Calculated properties

SrWBS5 (P-1) / DFT-r2SCAN / unit-cell volume (Z = 8): 1406 Å³ / volume per atom: 21.97 Å³
In<sub>2</sub>Ga<sub>2</sub>S<sub>3</sub>Te (P3m1, no. 156) / MACE-MPA-0+D3(BJ) (machine-learned potential) / unit-cell volume: 213.7 Å³ / number of formula units Z: 1